Calculated properties

## ordered Mg₀.₇₅Hg₀.₂₅S in Pmn2₁
HSE06 hybrid DFT results
calculated E_g^dir: 3.22 eV

## Cr₂PO₄Br in P2₁/c
HSE06 hybrid DFT results
calculated E_g^dir: 3.58 eV

## Tl₃Cs₂Cl₅ in C2/m
HSE06 hybrid DFT results
calculated E_g^dir: 3.73 eV
calculated band gap including spin-orbit coupling: 3.57 eV
calculated minimum direct band gap with spin-orbit coupling: 3.57 eV

## MnTi2SbO8 in Cmmm
HSE06 hybrid DFT results
calculated E_g^dir: 2.69 eV
calculated band gap including spin-orbit coupling: 2.62 eV

## ReLi₃H₆ in Cmc2₁
HSE06 hybrid DFT results
calculated E_g^dir: 2.69 eV
calculated band gap including spin-orbit coupling: 2.48 eV
calculated minimum direct band gap with spin-orbit coupling: 2.62 eV

## V₃SnPb₂CaTlO₁₂ in P1̄
HSE06 hybrid DFT results
calculated E_g^dir: 3.92 eV
density: 5.18 g/cc
energy relative to competing phases: 38 meV/atom

## C₁₀H₁₃ClN₆O₃ in P1̄
HSE06 hybrid DFT results
calculated E_g^dir: 4.24 eV
calculated band gap including spin-orbit coupling: 4.18 eV

## Tl₂Na₂B₁₀O₁₇ in C2/c
HSE06 hybrid DFT results
calculated E_g^dir: 5.76 eV
calculated band gap including spin-orbit coupling: 5.40 eV
calculated minimum direct band gap with spin-orbit coupling: 5.50 eV

## CoAsS in Pca21
r2SCAN meta-GGA results
calculated E_g^dir: 1.41 eV

## TlH₂AsO₄ in I4̄2d
HSE06 hybrid DFT results
calculated E_g^dir: 5.59 eV
calculated band gap including spin-orbit coupling: 5.28 eV
calculated minimum direct band gap with spin-orbit coupling: 5.41 eV

## B13O6S9 in P3
HSE06 hybrid DFT results
calculated E_g^dir: 4.03 eV

## CoFePO₄F in Cc
r²SCAN+U results
calculated E_g^dir: 2.68 eV

## CaTi4O9 in P4/n
HSE06 hybrid DFT results
calculated E_g^dir: 4.37 eV
calculated band gap including spin-orbit coupling: 4.35 eV

## NbHgBr₆ in C2/m
r²SCAN+rVV10 results
calculated E_g^dir: 1.13 eV
calculated band gap including spin-orbit coupling: 1.04 eV

## CaAlSiN3 in Cc
HSE06 hybrid DFT results
calculated E_g^dir: 4.76 eV
measured: CaAlSiN3 (Cmc21): optical gap = 5.3 eV (powder, absorption edge, approximate, diffuse reflection)

## Zn₄P₆Se₁₈ in C2/m
HSE06 hybrid DFT results
calculated E_g^dir: 1.82 eV
calculated band gap including spin-orbit coupling: 1.73 eV